Crystal	Space group	Theory	Result
Ba-Hg-Cd-Sn compound Ba4HgCdSn2	No. 166	r2SCAN+rVV10	unit cell volume (hexagonal axes) 885.0 Å³; number of atoms in the cell 24
SrCaCd4As4	C2/m	DFT-PBEsol	unit cell volume (20 atoms) 484.7 Å³; volume per atom 24.23 Å³